Computed values

## LaRhBi in Pnma
DFT-r2SCAN results
unit cell volume: 296.6 Å³
number of formula units Z: 4

## bismuth nickelate (BiNiO3) in R3, No. 146
r2SCAN+U results
unit cell volume (hexagonal axes, Z = 6): 369.3 Å³
volume per atom: 12.31 Å³

## Co4Ni in P21/m, No. 11
DFT-r2SCAN results
unit cell volume: 106.1 Å³
number of formula units Z: 2

## Cd3ZnTe3Se in R3m
DFT-PBEsol results
unit cell volume (hexagonal axes): 752.7 Å³
number of formula units Z: 3

## Ni9InSb2 in P-3m1, No. 164
DFT-HSE06 results
unit cell volume: 149.6 Å³
number of atoms in the cell: 12

## Au4Pd3 in Immm
DFT-PBEsol results
unit cell volume: 222.4 Å³
number of formula units Z: 2
volume per atom: 15.89 Å³

## K24Ag7SbF48 in P-1
DFT-r2SCAN results
unit cell volume: 1358 Å³
number of formula units Z: 1

## 2H-ScCuO2 in P63/mmc, No. 194
DFT-r2SCAN results
unit cell volume: 102.6 Å³
number of atoms in the cell: 8

## Hg3(BH4)2Te2 in I213, No. 199
r2SCAN+rVV10 results
unit cell volume (60 atoms): 936.0 Å³

## BaMgAu2Zn in C2
DFT-PBEsol results
unit cell volume: 700.0 Å³
number of formula units Z: 6

## Ti2Ge2TeO in P4mm
DFT-r2SCAN results
unit cell volume: 99.83 Å³
number of formula units Z: 1

## YSc2PtGa3Ge2 in Amm2, No. 38
DFT-r2SCAN results
unit cell volume (Z = 2): 328.8 Å³